## hexagonal Co12Nd2P7 (P-6)
r2SCAN results
plasma frequency ωp: 1.53 eV
rms Fermi velocity ⟨v_F²⟩^(1/2): 1.66 ×10⁵ m/s
bulk resistivity × electron mean free path: 40.5 ×10⁻¹⁶ Ω m²
lowest plasma frequency ωp: 1.34 eV
maximum plasma frequency: 1.85 eV
ρλ product along the best axis: 29.1 ×10⁻¹⁶ Ω m²

## trigonal BiNiO6Te (P-31c)
r²SCAN+U results
plasma frequency ωp: 1.02 eV
rms Fermi velocity ⟨v_F²⟩^(1/2): 1.51 ×10⁵ m/s
bulk resistivity × electron mean free path: 79.9 ×10⁻¹⁶ Ω m²
lowest plasma frequency ωp: 0.92 eV
maximum plasma frequency: 1.19 eV
ρλ product along the best axis: 57.1 ×10⁻¹⁶ Ω m²

## tetragonal Pd8Sc (I4/mmm)
r2SCAN results
plasma frequency ωp: 5.04 eV
rms Fermi velocity ⟨v_F²⟩^(1/2): 3.62 ×10⁵ m/s
bulk resistivity × electron mean free path: 9.05 ×10⁻¹⁶ Ω m²
lowest plasma frequency ωp: 4.96 eV
maximum plasma frequency: 5.20 eV
ρλ product along the best axis: 8.23 ×10⁻¹⁶ Ω m²

## tetragonal CuMg5Rh4 (P4/mmm)
r2SCAN results
plasma frequency ωp: 5.64 eV
rms Fermi velocity ⟨v_F²⟩^(1/2): 6.80 ×10⁵ m/s
bulk resistivity × electron mean free path: 11.0 ×10⁻¹⁶ Ω m²
lowest plasma frequency ωp: 5.50 eV
maximum plasma frequency: 5.71 eV
ρλ product along the best axis: 10.1 ×10⁻¹⁶ Ω m²

## Sr2Mg3In4 (Cmce)
r2SCAN results
plasma frequency ωp: 3.67 eV
rms Fermi velocity ⟨v_F²⟩^(1/2): 5.46 ×10⁵ m/s
bulk resistivity × electron mean free path: 21.3 ×10⁻¹⁶ Ω m²
lowest plasma frequency ωp: 2.72 eV
maximum plasma frequency: 4.47 eV
ρλ product along the best axis: 15.6 ×10⁻¹⁶ Ω m²

## orthorhombic MoPtRh2 (Ama2)
r2SCAN results
plasma frequency ωp: 3.36 eV
rms Fermi velocity ⟨v_F²⟩^(1/2): 2.71 ×10⁵ m/s
bulk resistivity × electron mean free path: 13.3 ×10⁻¹⁶ Ω m²
lowest plasma frequency ωp: 2.79 eV
maximum plasma frequency: 3.62 eV
ρλ product along the best axis: 11.9 ×10⁻¹⁶ Ω m²

## tetragonal Cu8Mg (I4/mmm)
r2SCAN results
plasma frequency ωp: 7.82 eV
rms Fermi velocity ⟨v_F²⟩^(1/2): 9.88 ×10⁵ m/s
bulk resistivity × electron mean free path: 8.24 ×10⁻¹⁶ Ω m²
lowest plasma frequency ωp: 7.59 eV
maximum plasma frequency: 8.28 eV
ρλ product along the best axis: 7.54 ×10⁻¹⁶ Ω m²

## tetragonal Ac4CeN5 (I4)
r2SCAN results
plasma frequency ωp: 0.96 eV
rms Fermi velocity ⟨v_F²⟩^(1/2): 1.19 ×10⁵ m/s
bulk resistivity × electron mean free path: 114 ×10⁻¹⁶ Ω m²
lowest plasma frequency ωp: 0.62 eV
maximum plasma frequency: 1.09 eV
ρλ product along the best axis: 105 ×10⁻¹⁶ Ω m²

## tetragonal AgAu4Ba2Sn3 (P-4m2)
r2SCAN results
plasma frequency ωp: 4.11 eV
rms Fermi velocity ⟨v_F²⟩^(1/2): 6.40 ×10⁵ m/s
bulk resistivity × electron mean free path: 20.1 ×10⁻¹⁶ Ω m²
lowest plasma frequency ωp: 2.92 eV
maximum plasma frequency: 4.59 eV
ρλ product along the best axis: 15.9 ×10⁻¹⁶ Ω m²

## orthorhombic Au4Mn (Immm)
r2SCAN results
plasma frequency ωp: 6.82 eV
rms Fermi velocity ⟨v_F²⟩^(1/2): 10.9 ×10⁵ m/s
bulk resistivity × electron mean free path: 12.1 ×10⁻¹⁶ Ω m²
lowest plasma frequency ωp: 6.63 eV
maximum plasma frequency: 6.92 eV
ρλ product along the best axis: 11.7 ×10⁻¹⁶ Ω m²

## tetragonal Ni2Sc2Ti (P4/mbm)
r2SCAN results
plasma frequency ωp: 2.93 eV
rms Fermi velocity ⟨v_F²⟩^(1/2): 2.33 ×10⁵ m/s
bulk resistivity × electron mean free path: 15.0 ×10⁻¹⁶ Ω m²

## tetragonal Mg2Pd3Zr (P4/mmm)
r2SCAN results
plasma frequency ωp: 4.81 eV
rms Fermi velocity ⟨v_F²⟩^(1/2): 5.67 ×10⁵ m/s
bulk resistivity × electron mean free path: 13.4 ×10⁻¹⁶ Ω m²
lowest plasma frequency ωp: 4.60 eV
maximum plasma frequency: 4.91 eV
ρλ product along the best axis: 11.8 ×10⁻¹⁶ Ω m²

## orthorhombic GaIn5 (Cmmm)
r2SCAN results
plasma frequency ωp: 9.74 eV
rms Fermi velocity ⟨v_F²⟩^(1/2): 14.8 ×10⁵ m/s
bulk resistivity × electron mean free path: 7.93 ×10⁻¹⁶ Ω m²
lowest plasma frequency ωp: 9.17 eV
maximum plasma frequency: 10.03 eV
ρλ product along the best axis: 7.51 ×10⁻¹⁶ Ω m²

## Y6Sb2Te3Se (C2/m)
r²SCAN+rVV10 results
plasma frequency ωp: 2.97 eV
rms Fermi velocity ⟨v_F²⟩^(1/2): 5.14 ×10⁵ m/s
bulk resistivity × electron mean free path: 30.4 ×10⁻¹⁶ Ω m²
lowest plasma frequency ωp: 2.48 eV
maximum plasma frequency: 3.46 eV
ρλ product along the best axis: 23.0 ×10⁻¹⁶ Ω m²

## monoclinic AgCu3 (C2/m)
r2SCAN results
plasma frequency ωp: 8.72 eV
rms Fermi velocity ⟨v_F²⟩^(1/2): 11.7 ×10⁵ m/s
bulk resistivity × electron mean free path: 7.64 ×10⁻¹⁶ Ω m²
lowest plasma frequency ωp: 8.59 eV
maximum plasma frequency: 8.86 eV
ρλ product along the best axis: 7.42 ×10⁻¹⁶ Ω m²

## tetragonal Ga2Mg3Sn (P4/mmm)
r2SCAN results
plasma frequency ωp: 9.50 eV
rms Fermi velocity ⟨v_F²⟩^(1/2): 14.0 ×10⁵ m/s
bulk resistivity × electron mean free path: 7.95 ×10⁻¹⁶ Ω m²
lowest plasma frequency ωp: 8.23 eV
maximum plasma frequency: 10.08 eV
ρλ product along the best axis: 7.32 ×10⁻¹⁶ Ω m²

## orthorhombic LaMg7Ni5 (Imm2)
r2SCAN results
plasma frequency ωp: 2.92 eV
rms Fermi velocity ⟨v_F²⟩^(1/2): 3.40 ×10⁵ m/s
bulk resistivity × electron mean free path: 21.0 ×10⁻¹⁶ Ω m²
lowest plasma frequency ωp: 2.12 eV
maximum plasma frequency: 3.59 eV
ρλ product along the best axis: 14.5 ×10⁻¹⁶ Ω m²

## tetragonal AgCLa2Os (P4/mmm)
r2SCAN results
plasma frequency ωp: 4.24 eV
rms Fermi velocity ⟨v_F²⟩^(1/2): 5.70 ×10⁵ m/s
bulk resistivity × electron mean free path: 16.1 ×10⁻¹⁶ Ω m²
lowest plasma frequency ωp: 3.69 eV
maximum plasma frequency: 5.17 eV
ρλ product along the best axis: 12.1 ×10⁻¹⁶ Ω m²

## tetragonal Ge2MnNiSc (I-4m2)
r2SCAN results
plasma frequency ωp: 2.05 eV
rms Fermi velocity ⟨v_F²⟩^(1/2): 2.61 ×10⁵ m/s
bulk resistivity × electron mean free path: 32.9 ×10⁻¹⁶ Ω m²
lowest plasma frequency ωp: 1.90 eV
maximum plasma frequency: 2.31 eV
ρλ product along the best axis: 26.7 ×10⁻¹⁶ Ω m²

## tetragonal FIn (P4/nmm)
r²SCAN+rVV10 results
plasma frequency ωp: 2.31 eV
rms Fermi velocity ⟨v_F²⟩^(1/2): 7.07 ×10⁵ m/s
bulk resistivity × electron mean free path: 67.3 ×10⁻¹⁶ Ω m²
lowest plasma frequency ωp: 1.91 eV
maximum plasma frequency: 2.48 eV
ρλ product along the best axis: 61.7 ×10⁻¹⁶ Ω m²

## YbU(BO3)2 (R-3)
r²SCAN+U results
plasma frequency ωp: 0.44 eV
rms Fermi velocity ⟨v_F²⟩^(1/2): 0.28 ×10⁵ m/s
bulk resistivity × electron mean free path: 77.9 ×10⁻¹⁶ Ω m²
lowest plasma frequency ωp: 0.41 eV
maximum plasma frequency: 0.50 eV
ρλ product along the best axis: 66.0 ×10⁻¹⁶ Ω m²

## tetragonal SeTe (I4/m)
r²SCAN+rVV10 results
plasma frequency ωp: 5.99 eV
rms Fermi velocity ⟨v_F²⟩^(1/2): 10.3 ×10⁵ m/s
bulk resistivity × electron mean free path: 15.9 ×10⁻¹⁶ Ω m²
lowest plasma frequency ωp: 2.24 eV
maximum plasma frequency: 9.88 eV
ρλ product along the best axis: 6.47 ×10⁻¹⁶ Ω m²

## Ca5Pt2Sb (I4/mcm)
r2SCAN results
plasma frequency ωp: 2.25 eV
rms Fermi velocity ⟨v_F²⟩^(1/2): 3.09 ×10⁵ m/s
bulk resistivity × electron mean free path: 32.3 ×10⁻¹⁶ Ω m²
lowest plasma frequency ωp: 1.76 eV
maximum plasma frequency: 2.46 eV
ρλ product along the best axis: 27.9 ×10⁻¹⁶ Ω m²

## orthorhombic AlPd2Y2 (Immm)
r2SCAN results
plasma frequency ωp: 4.08 eV
rms Fermi velocity ⟨v_F²⟩^(1/2): 4.82 ×10⁵ m/s
bulk resistivity × electron mean free path: 15.7 ×10⁻¹⁶ Ω m²
lowest plasma frequency ωp: 2.63 eV
maximum plasma frequency: 5.24 eV
ρλ product along the best axis: 11.0 ×10⁻¹⁶ Ω m²

## koutekite (As2Cu5)
r2SCAN results
plasma frequency ωp: 4.78 eV
rms Fermi velocity ⟨v_F²⟩^(1/2): 6.37 ×10⁵ m/s
bulk resistivity × electron mean free path: 14.3 ×10⁻¹⁶ Ω m²
lowest plasma frequency ωp: 4.65 eV
maximum plasma frequency: 4.87 eV
ρλ product along the best axis: 13.4 ×10⁻¹⁶ Ω m²

## tetragonal Ni2Si2Tb (I4/mmm)
r2SCAN results
plasma frequency ωp: 5.05 eV
rms Fermi velocity ⟨v_F²⟩^(1/2): 4.77 ×10⁵ m/s
bulk resistivity × electron mean free path: 10.3 ×10⁻¹⁶ Ω m²
lowest plasma frequency ωp: 4.57 eV
maximum plasma frequency: 5.88 eV
ρλ product along the best axis: 8.30 ×10⁻¹⁶ Ω m²

## rhombohedral Al3MnNi4 (R-3m)
r2SCAN results
plasma frequency ωp: 4.48 eV
rms Fermi velocity ⟨v_F²⟩^(1/2): 4.08 ×10⁵ m/s
bulk resistivity × electron mean free path: 10.5 ×10⁻¹⁶ Ω m²
lowest plasma frequency ωp: 4.01 eV
maximum plasma frequency: 4.69 eV
ρλ product along the best axis: 9.66 ×10⁻¹⁶ Ω m²

## LaNiZn (C2/m)
r2SCAN results
plasma frequency ωp: 3.26 eV
rms Fermi velocity ⟨v_F²⟩^(1/2): 3.63 ×10⁵ m/s
bulk resistivity × electron mean free path: 18.4 ×10⁻¹⁶ Ω m²
lowest plasma frequency ωp: 2.83 eV
maximum plasma frequency: 3.52 eV
ρλ product along the best axis: 16.9 ×10⁻¹⁶ Ω m²

## La6SiSb2Se3 (C2/m)
r²SCAN+rVV10 results
plasma frequency ωp: 3.28 eV
rms Fermi velocity ⟨v_F²⟩^(1/2): 6.08 ×10⁵ m/s
bulk resistivity × electron mean free path: 28.6 ×10⁻¹⁶ Ω m²
lowest plasma frequency ωp: 3.19 eV
maximum plasma frequency: 3.33 eV
ρλ product along the best axis: 27.2 ×10⁻¹⁶ Ω m²

## tetragonal Ag2Sn (I4/mmm)
r2SCAN results
plasma frequency ωp: 7.57 eV
rms Fermi velocity ⟨v_F²⟩^(1/2): 11.9 ×10⁵ m/s
bulk resistivity × electron mean free path: 10.7 ×10⁻¹⁶ Ω m²
lowest plasma frequency ωp: 6.29 eV
maximum plasma frequency: 8.13 eV
ρλ product along the best axis: 9.41 ×10⁻¹⁶ Ω m²

## rhombohedral AgCa4Pt3 (R-3m)
r2SCAN results
plasma frequency ωp: 4.49 eV
rms Fermi velocity ⟨v_F²⟩^(1/2): 8.90 ×10⁵ m/s
bulk resistivity × electron mean free path: 22.3 ×10⁻¹⁶ Ω m²

## orthorhombic ordered LaGa0.5Al0.5 (Amm2)
r2SCAN results
plasma frequency ωp: 2.46 eV
rms Fermi velocity ⟨v_F²⟩^(1/2): 3.07 ×10⁵ m/s
bulk resistivity × electron mean free path: 28.7 ×10⁻¹⁶ Ω m²
lowest plasma frequency ωp: 2.07 eV
maximum plasma frequency: 2.86 eV
ρλ product along the best axis: 20.4 ×10⁻¹⁶ Ω m²